With HSE06, we obtain for rhombohedral Cs2LaNp3O12 (R-3m, rhombohedral) a calculated direct band gap of 2.40 eV. With r2SCAN+rVV10, we obtain for cubic Os2HfSi (Fm-3m, cubic) a density ρ of 16.55 g cm⁻³, an energy relative to the most stable decomposition products of 161 meV per atom and a cohesive energy Ec of 7.70 eV/atom. With r2SCAN, we obtain for tetragonal Ni6ZnAl (P4/mmm, tetragonal) a DOS at EF of 0.57 per eV per atom. With r2SCAN, we obtain for hexagonal Pd3In2 (P63/mmc, hexagonal) an absorption cross section per unit volume of a small sphere in water from 400 to 700 nm of 18 μm²/μm³ and an absorption cross section per unit volume of a small sphere in water from 700 to 1350 nm of 3.8 μm²/μm³. With r2SCAN-L, we obtain for monoclinic MnFeSe2F2 (Pm, monoclinic) a mean density of states in a window of roughly ±0.2 eV centred on EF of 0.737 states/eV per atom, a near-EF spin polarization of -8.97 % and a highest spin magnetic moment among all atomic sites of 3.912 μ_B. Calculations on C9H14N2O6 (P21) with r2SCAN+rVV10 yield a V/N of 8.4 Å^3/atom. Calculations on monoclinic C5H3N3O2 (P21/c, monoclinic) with r2SCAN+rVV10 yield an energy above the ground-state hull of 173 meV per atom, a cohesive energy Ec of 5.36 eV/atom and a density ρ of 1.76 g cm⁻³. With r2SCAN+rVV10, we obtain for trigonal RbTlClF (P3m1, trigonal) a conduction-band density-of-states effective mass of 4.1 m_e, an effective density of states at the conduction band edge at 300 K of 2.1e+20 per cm³, a gap to the next-higher conduction band of 1.85 eV, an effective mass (holes) of 6.1 m_e, a density-of-states mass md* for holes of 7.6 m_e and an effective density of states in the valence band at 300 K of 5.3e+20 per cm³. With r2SCAN+rVV10, we obtain for hexagonal KAs4O6I (P6/mmm, hexagonal) (remark: without LO-TO splitting) a highest-frequency Γ mode without LO–TO splitting of 792 1/cm. Calculations on tetragonal Zr2MnRh (P4/mmm, tetragonal) (P4/mmm ordering, 67% unlike pairs) with MACE-MPA-0 (machine-learned potential) yield a total energy with respect to the P4/mmm configuration with 33% unlike-atom pairs of 41.63 meV per atom. With r2SCAN, we obtain for tetragonal MgZrSb (I4/mmm, tetragonal) an absorptive part ε2 of the interband dielectric function averaged from 800 to 2500 nm of 6.0. Calculations on Gd6IrCl10 (P-1) with r2SCAN+rVV10 shifted to the HSE06 gap yield a calculated absorption onset energy minus bandgap of 0.11 eV, a photon energy hν at the 10 per micron onset of direct absorption of 1.52 eV, a direct contribution to the absorption coefficient at 589 nm of 13 per μm and a limiting efficiency of a 0.5-micrometre-thick solar cell based on the direct absorption spectrum of 15.3 %.